DFT results

tetragonal ScNb₂Mn₃ (space group P4/mmm)
functional: SCAN
remark: doubtful: the cells may be in different spin or electronic states, so their differences needn't come from the stated change
total magnetic moment per formula unit: 4.05 μB

cubic KMnF₃
functional: DFT (LDA)
remark: not the ground state
total magnetization per formula unit: 5.0 μB

PdHgAs (space group I4/mmm)
functional: DFT (PBEsol)
total magnetic moment: 0.00 μB/formula unit

orthorhombic Cr₃Co₅ (space group Cmmm)
functional: DFT (r2SCAN)
remark: doubtful
net moment: 4.58 μB/formula unit

monoclinic MnRhS₄ (space group P2₁/c)
functional: DFT (r2SCAN)
total magnetization per formula unit: 0.00 μB

rhombohedral Mn₂Se₃ (space group R-3m)
functional: r²SCAN+rVV10
net magnetic moment: 8.0 μB/formula unit

hexagonal BeSc₂CO₂ (space group P6₃mc)
functional: DFT (r2SCAN)
magnetic moment: 0.00 μB/formula unit

Sr4NiCu3 (space group P-6m2)
functional: DFT (r2SCAN)
total spin moment per formula unit: 0.00 μB

LaSc2Ni9 (space group P63/mmc)
functional: DFT (r2SCAN)
total magnetic moment: 1.12 μB/formula unit

monoclinic GaCrVO₄Cl (space group C2/m)
functional: r²SCAN+U
total magnetic moment: 0.00 μB/formula unit

rhombohedral FeCo₃Ge (space group R-3m)
functional: DFT (r2SCAN)
magnetic moment: 7.27 μB per formula unit

rhombohedral La₉Cu₂S₈ (space group R-3m)
functional: DFT (r2SCAN)
net magnetic moment: 0.00 μB/formula unit

monoclinic MnS₆F₂ (space group C2/m)
functional: r²SCAN+rVV10
remark: other calculations of this phase find no net moment
net moment per formula unit: 5.00 μB

cubic Mg₆NiC₃ (space group Ia-3)
functional: DFT (r2SCAN)
total spin moment: 2.0 μB per formula unit

Ba2HfCrO6 (space group P4/mmm)
functional: DFT (PBE)
remark: another spin order may be lower
total magnetization per formula unit: 2.0 μB

hexagonal CsTmS₂ (space group P6₃/mmc)
functional: r²SCAN+rVV10
remark: 4f moments left out
magnetic moment: 0.00 μB per formula unit

tetragonal K₂NpMoO₆ (space group I4/mmm)
functional: r²SCAN+U
magnetic moment: 0.00 μB/formula unit

tetragonal Nd₂CuO₄ (space group I4/mmm)
functional: hybrid DFT (HSE06)
remark: doubtful; other calculations of this phase find no net moment
net moment: 5.00 μB/formula unit

titanite-type CaAlTaO₅
functional: DFT (r2SCAN)
total magnetization per formula unit: 0.00 μB

monoclinic Ru₂O₅ (space group C2/m)
functional: DFT (r2SCAN)
magnetic moment: 0.00 μB/formula unit

orthorhombic Eu₂Pt₆NiIn₁₆ (space group Cmmm)
functional: PBE+U
remark: another spin order may be lower
total magnetic moment: 14.35 μB per formula unit

orthorhombic Sc₂SiAs (space group Cmcm)
functional: DFT (r2SCAN)
magnetic moment: 0.00 μB per formula unit

hexagonal EuAuSb (space group P6₃/mmc)
functional: BLYP
total spin moment per formula unit: 7.0 μB

hexagonal LiIr₂SnSi₂ (space group P6₃/mmc)
functional: DFT (r2SCAN)
total magnetic moment: 0.00 μB per formula unit

triclinic CaMo₂S₃ (space group P-1)
functional: DFT (r2SCAN)
total magnetic moment: 0.00 μB/formula unit

trigonal ThPu₂O₆ (space group P-3m1)
functional: DFT (r2SCAN)
total magnetization per formula unit: 8.00 μB

monoclinic Mn₅Co₃B₈ (space group Cm)
functional: DFT (r2SCAN)
remark: another spin order may be lower
total spin moment per formula unit: 11.25 μB

AgRuTaO5 (space group Pc)
functional: DFT (r2SCAN)
total magnetic moment per formula unit: 0.00 μB

cubic Co₃Fe (space group Pm-3m)
functional: LDA (VWN)
total magnetic moment: 7.26 μB/formula unit

monoclinic Ca₂Ir₂In (space group C2/c)
functional: DFT (r2SCAN)
total spin moment: 0.00 μB/formula unit

tetragonal Ca₄GdSe₅ (space group I4/mmm)
functional: DFT (r2SCAN)
net magnetic moment: 0.00 μB/formula unit

CaGa2Se4 (space group Cccm)
functional: r²SCAN+rVV10
magnetic moment: 0.00 μB/formula unit